Calculations on LaNbGe3 [P6_3/mmc] with r2SCAN+rVV10 yield a volume of the conventional unit cell of 205.9 Å³, a number of formula units Z of 2 and a volume per atom of 20.59 Å³.
Calculations on Mg4Au3Cu [R-3m] with EAM (force field) yield a unit cell volume (hexagonal axes, Z = 3) of 447.8 Å³.
With mBEEF, we obtain for BaIrSiO6 [P312] a unit cell volume (Z = 1) of 125.1 Å³.
With PET-MAD-S 1.6 (machine-learned potential), we obtain for Ag4Ga3 [Cm] a volume of the conventional unit cell (Z = 2) of 240.3 Å³.
With r2SCAN+SOC, we obtain for CuHg2TlTe4 [Cm] a volume of the unit cell (Z = 2) of 530.4 Å³.
With r2SCAN meta-GGA, we obtain for FeCo7Rh2 [P-1] a volume of the unit cell (Z = 1) of 117.6 Å³.
Calculations on LaIrGa5 [P4/mmm] with r2SCAN meta-GGA yield a unit cell volume of 136.2 Å³ and a number of atoms in the cell of 7.
With PET-OMat-S (machine-learned potential), we obtain for TiPt2Ni [I4/mmm] a cell volume V (8 atoms) of 114.0 Å³.
Calculations on Ba3CrN4 [Pnma] with r2SCAN meta-GGA yield a volume of the unit cell (Z = 4) of 585.3 Å³.
Calculations on AgHf2O3(BO3) [P2_1/m] with r2SCAN meta-GGA yield a unit cell volume of 262.8 Å³ and a number of formula units Z of 2.
With GGA-PBEsol, we obtain for ordered Rb0.75Li0.25I2 [Cm] a unit-cell volume of 1082 Å³ and a number of atoms in the cell of 24.
With PET-MAD-S 1.6 (machine-learned potential), we obtain for Ta2CGe [R-3m] a conventional cell volume (hexagonal axes, 12 atoms) of 170.8 Å³.
Calculations on Zr6O2N [Pnnm] with r2SCAN meta-GGA yield a volume of the conventional unit cell (Z = 2) of 288.2 Å³.
With SCAN, we obtain for CoTi [Pm-3m] (remark: not the ground state) a unit cell volume (Z = 1) of 26.48 Å³ and a volume per atom of 13.24 Å³.
Calculations on Cs3ClI2 [P-3m1] with TM yield a volume of the unit cell of 305.5 Å³, a number of formula units Z of 1 and a volume per atom of 50.91 Å³.
With HISS, we obtain for SC16 GaAs [Pa-3] a conventional cell volume (16 atoms) of 331.1 Å³.
Calculations on KBa2O(AsO4) [I4/mcm] with HSE06 hybrid DFT yield a unit-cell volume (36 atoms) of 638.3 Å³.
Calculations on SrLaAgSe3 [C2/m] with GGA-PBEsol yield a conventional cell volume (24 atoms) of 646.9 Å³.
With r2SCAN meta-GGA, we obtain for NbRh4Ga3 [Pmmm] a unit cell volume of 113.8 Å³ and a number of formula units Z of 1.
With GGA-PBE, we obtain for Nd2Co2Pt6As [Amm2] a unit cell volume (Z = 2) of 401.3 Å³ and a volume per atom of 18.24 Å³.
With r2SCAN meta-GGA, we obtain for CsCl-type YCu a cell volume V (Z = 1) of 41.54 Å³ and a volume per atom of 20.77 Å³.
Calculations on tetragonal Na3PS4 with GGA-PBE yield a conventional cell volume of 352.8 Å³, a number of atoms in the cell of 16 and a volume per atom of 22.05 Å³.
Calculations on Th2HfC2Se2 [I4/mmm] with r2SCAN meta-GGA yield a volume of the conventional unit cell of 282.7 Å³ and a number of atoms in the cell of 14.
With DFT-LDA, we obtain for ZrSc2Pt3Zn3 [Amm2] a unit-cell volume (Z = 2) of 297.0 Å³.